{"formula": "ZrAgIn", "sg": "P-6m2", "xc": "r2SCAN", "magnetic moment [μB/formula unit]": 0.00}
{"formula": "Fe7RhNi2", "sg": "P3m1, #156", "xc": "v2-sregTM", "remark": "doubtful; another spin order may be lower", "magnetic moment [μB per formula unit]": 5.74}
{"formula": "Ti3P", "sg": "P4_2/n, #86", "xc": "r2SCAN", "magnetic moment per formula unit [μB]": 0.00}
{"formula": "TiH2 (titanium dihydride)", "sg": "R-3m, #166", "xc": "vdW-DF3-opt2", "total spin moment [μB per formula unit]": 0.00}
{"formula": "LiCoP2O7", "sg": "P1, #1", "xc": "r2SCAN+U", "magnetic moment [μB per formula unit]": 0.00}
{"formula": "Pb2Hg4CdF10", "sg": "I4/mmm", "xc": "r2SCAN", "net magnetic moment [μB per formula unit]": 0.00}
{"formula": "MgMn4S6", "sg": "R-3", "xc": "PBEsol", "net moment [μB/formula unit]": 0.34}
{"formula": "Fe3Ir", "sg": "Immm, #71", "xc": "vdW-DF-C09", "net moment per formula unit [μB]": 8.80}
{"formula": "TaO2F", "sg": "P3121", "xc": "r2SCAN", "total magnetic moment [μB/formula unit]": 0.00}
{"formula": "Ca4Y2Al7Cr2SiO24", "sg": "P1", "xc": "r2SCAN+U", "remark": "the magnetic order is undecided", "net magnetic moment [μB per formula unit]": 3.00}
{"formula": "Sr3H2(BH4)2F2", "sg": "C2/m", "xc": "r2SCAN", "net magnetic moment [μB per formula unit]": 0.00}
{"formula": "GdMn3V4O12", "sg": "Im-3, #204", "xc": "HSE06", "net magnetic moment [μB per formula unit]": 27.0}
{"formula": "VWS4", "sg": "Amm2, #38", "xc": "vdW-DF-cx", "net magnetic moment [μB per formula unit]": 0.40}
{"formula": "Ta4NiP", "sg": "P4/mcc, #124", "xc": "PBE", "total magnetic moment per formula unit [Bohr magnetons]": 0.00}
{"formula": "K2LiGaF6", "sg": "Fm-3m", "xc": "r2SCAN", "net moment per formula unit [μB]": 0.00}
{"formula": "Cs8(N3)7(OH)", "sg": "Pmm2, #25", "xc": "r2SCAN", "net moment [μB/formula unit]": 0.00}
{"formula": "Ti3CoB2", "sg": "Amm2, #38", "xc": "PBE", "total magnetic moment per formula unit [Bohr magnetons]": 0.29}
{"formula": "Rb2TaBr4F2", "sg": "C2/m, #12", "xc": "r2SCAN+rVV10", "net magnetic moment [μB/formula unit]": 0.00}
{"formula": "γ′-tetranickel nitride", "xc": "WC", "total magnetic moment per formula unit [Bohr magnetons]": 1.47}
{"formula": "Sr3Bi2Br2", "sg": "P4/nmm, #129", "xc": "r2SCAN+rVV10", "total magnetic moment per formula unit [μB]": 0.00}
{"formula": "TaO2(ClO2)", "sg": "Cc", "xc": "r2SCAN+rVV10", "magnetic moment [μB per formula unit]": 0.00}
{"formula": "CaAu6Bi2", "sg": "P-3m1", "xc": "PBEsol", "magnetic moment [μB per formula unit]": 0.00}
{"formula": "Y5Ru2Te2", "sg": "Cmcm, #63", "xc": "r2SCAN+rVV10", "net moment per formula unit [μB]": 0.00}
{"formula": "BaBi2Cr2O7", "sg": "C2, #5", "xc": "PBE+U", "net moment [μB/formula unit]": 0.00}